Q: What does r²SCAN give for La2Pt6GeB (I4mm)?
A: The elastic stiffness C11 is 209 GPa, the elastic stiffness C12 is 116 GPa, the elastic stiffness C13 is 125 GPa, the elastic stiffness C33 is 234 GPa, the elastic stiffness C44 is 54.3 GPa and the elastic stiffness C66 is 49.9 GPa.

Task: estimate the r²SCAN result for RbBa2(N3)5 (P2/c).
Answer: Froehlich coupling parameter of the electron polaron 6.86, hole Fröhlich parameter α_h 11.2 and average energy of the polar longitudinal-optic modes 28 meV

Q: What does HSE06 give for a N_O center in α-quartz SiO2 (P3221)?
A: The (+/0) charge transition level above the VBM is 1.31 eV, the (+/0) charge transition level below the CBM is 6.50 eV, the (0/-) charge transition level above the VBM is 3.75 eV and the (0/-) charge transition level below the CBM is 4.06 eV.

Q: What does HISS give for Pt2RhCu3 (P4/mmm)?
A: The magnetic moment per atom is 0.3 μ_B/atom.

Q: What does HSE06 give for the (111) surface of NiGaCr4Se8 (F-43m) (Ga-terminated, with 4 Se beneath, from the bulk band edges)?
A: The surface ionization energy is 6.4 eV.

Task: estimate the r2SCAN+rVV10 result for Ba3Au2Zn2Sb4 (P-3m1).
Answer: barium 5d density of states at the Fermi energy per eV per barium atom 0.023, gold 5d density of states at the Fermi energy per eV per gold atom 0.018, zinc 3d density of states at the Fermi energy per eV per zinc atom 0.00, antimony 5s density of states at the Fermi energy per eV per antimony atom 0.008 and antimony 5p density of states at the Fermi energy per eV per antimony atom 0.040

Q: What does LDA give for Li2LaBiTe4 (P2/m)?
A: The calculated minimum direct band gap is 1.290 eV.

Task: estimate the r²SCAN result for CoRu3As8 (P2/m).
Answer: D(E_F) 0.093 per eV per atom

Task: estimate the r²SCAN result for Cr2Ir3B5 (Imm2).
Answer: D(E_F) 0.31 per eV per atom

Task: estimate the HSE06 result for CaV4O9 (P4/n).
Answer: size of the largest magnetic moment inside any vanadium atomic sphere 0.70 Bohr magnetons

Q: What does HSE06 give for the (111) surface of gamma-Ge3N4 (terminated by a half layer of Ge, with 4 N beneath, from the bulk band edges)?
A: The CBM depth below vacuum is 3.0 eV.

Task: estimate the r2SCAN+rVV10 result for YNiTe2 (P2/m).
Answer: centre of gravity of the occupied Te 5p states with respect to the Fermi energy -3.24 eV

Task: estimate the HSE06 result for Hf4RhAg (P4/mmm).
Answer: formation energy per atom -0.4 eV per atom

Task: estimate the r2SCAN+rVV10 result for C8HN4O2Rb (P21/c).
Answer: m* of holes at 13° from the c-axis 3.9 m0, m*_h,b 8.4 m0 and hole effective mass at 13° from the normal to the bc plane 12 m0

Task: estimate the r²SCAN result for La3Mg2Zn7 (R-3m).
Answer: imaginary part of the interband dielectric function at 3 eV 9.5 and imaginary part of the interband dielectric function at 5 eV 6.3

Q: What does r²SCAN give for Ti2Mn3Si (P63/mmc)?
A: The formation energy per atom is -0.4 eV per atom.